Computed values

According to hybrid DFT (HSE06), pyrochlore potassium metaniobate has a cell volume (80 atoms) of 1178 Å³ and a volume per atom of 14.72 Å³.
At the DFT (r2SCAN) level, rhombohedral Mo2TiScC4 in R-3m, no. 166 shows a volume of the conventional unit cell (hexagonal axes, Z = 3) of 254.9 Å³ and a volume per atom of 10.62 Å³.
At the MS-PBEl level, cubic AlNiPdHf in F-43m, no. 216 shows a cell volume V (16 atoms) of 241.0 Å³.
According to hybrid DFT (HSE06), tetragonal Ni2CoWGe2 in P4mm, no. 99 has a volume of the unit cell (Z = 1) of 79.41 Å³ and a volume per atom of 13.23 Å³.
At the DFT (r2SCAN) level, ScRh3B4 in P63/m shows a cell volume V of 168.5 Å³ and a number of atoms in the cell of 16.
At the DFT (PBEsol) level, trigonal Zn2MgS3 in P3m1, no. 156 shows a unit cell volume of 121.3 Å³ and a number of formula units Z of 1.
According to DFT (r2SCAN), tetragonal Pd5VTe in P4/mmm, no. 123 has a cell volume of 118.7 Å³ and a number of formula units Z of 1.
According to DFT (PBEsol), tetragonal AuCs5O2S in P4/mmm, no. 123 has a unit-cell volume (Z = 1) of 320.2 Å³.
At the DFT (PBEsol) level, cubic AlNb6As in Pm-3, no. 200 shows a unit cell volume of 133.4 Å³, a number of formula units Z of 1 and a volume per atom of 16.68 Å³.
At the DFT (PBEsol) level, orthorhombic CoZr2Sc in Pnma, no. 62 shows a volume of the conventional unit cell of 311.2 Å³ and a number of atoms in the cell of 16.
At the DFT (PBEsol) level, monoclinic SnSi3C2Ge2 in Pm, no. 6 shows a unit-cell volume (8 atoms) of 124.2 Å³.
According to HISS+SOC, monoclinic Ag2CaBaAsP in C2/m, no. 12 has a volume of the conventional unit cell of 579.4 Å³ and a number of atoms in the cell of 24.
At the DFT (r2SCAN) level, Y4AuAsSe2 in P-1 shows a unit cell volume of 394.3 Å³ and a number of formula units Z of 2.
According to PET-MAD-S 1.6 (machine-learned potential), rhombohedral gallium monophosphide (GaP) in R-3m, no. 166 has a unit cell volume (hexagonal axes) of 243.2 Å³, a number of atoms in the cell of 12 and a volume per atom of 20.27 Å³.
According to DFT (LDA), rhombohedral WSSe in R3m, no. 160 has a volume of the unit cell (hexagonal axes) of 164.4 Å³ and a number of formula units Z of 3.
At the DFT (r2SCAN) level, cubic SnAl31 in Pm-3m, no. 221 shows a unit cell volume of 525.1 Å³, a number of formula units Z of 1 and a volume per atom of 16.41 Å³.
At the DFT (PBE) level, fcc iridium in Fm-3m, no. 225 shows a volume of the unit cell (4 atoms) of 57.81 Å³.
According to PET-OMat-S (machine-learned potential), trigonal Ni2Rh in P-3m1, no. 164 has a volume of the unit cell of 36.35 Å³ and a number of formula units Z of 1.
According to r²SCAN+rVV10, orthorhombic AuFeZnSe3 in Pca21, no. 29 has a unit cell volume (Z = 4) of 567.1 Å³ and a volume per atom of 23.63 Å³.
According to DFT (PBEsol), In3GaSbPAs2 in Cm has a unit cell volume of 440.1 Å³, a number of atoms in the cell of 16 and a volume per atom of 27.51 Å³.
At the hybrid DFT (HSE06) level, Ta5Mo2 in R-3m shows a volume of the unit cell (hexagonal axes) of 361.7 Å³ and a number of atoms in the cell of 21.
At the DFT (PBEsol) level, Ta2WCrN2 in P4mm shows a cell volume V (6 atoms) of 69.19 Å³ and a volume per atom of 11.53 Å³.
At the DFT (r2SCAN) level, Cu2Mg Laves phase shows a volume of the unit cell (Z = 8) of 336.7 Å³.
At the DFT (r2SCAN) level, BaSrAg2O8 in P1 shows a unit cell volume of 181.3 Å³, a number of formula units Z of 1 and a volume per atom of 15.11 Å³.
According to SevenNet-0 (machine-learned potential), tetragonal Co2Mo4NbTi5 in I4/mmm, no. 139 has a unit-cell volume of 363.8 Å³ and a number of formula units Z of 2.
At the MS2 level, CaWO4 in I41/a shows a cell volume V of 311.8 Å³ and a number of formula units Z of 4.
According to DFT (PBEsol), orthorhombic Ni2GeSi in Pmn21, no. 31 has a unit cell volume of 99.72 Å³ and a number of formula units Z of 2.
At the DFT (r2SCAN) level, orthorhombic CuNiNb in Imm2, no. 44 shows a conventional cell volume (6 atoms) of 79.20 Å³ and a volume per atom of 13.20 Å³.
According to DFT (r2SCAN), SrCa2Pd2 in P4/mbm has a unit cell volume of 267.4 Å³, a number of formula units Z of 2 and a volume per atom of 26.74 Å³.
According to DFT (PBEsol), orthorhombic Bi2SnGaZnSb in Imm2, no. 44 has a unit cell volume (12 atoms) of 387.7 Å³.
At the r²SCAN+rVV10 level, rhombohedral AlCdSbS in R3m, no. 160 shows a volume of the unit cell (hexagonal axes, Z = 3) of 324.0 Å³.
According to DFT (r2SCAN), Pb2MgReO6 in Fm-3m has a cell volume (Z = 4) of 502.0 Å³.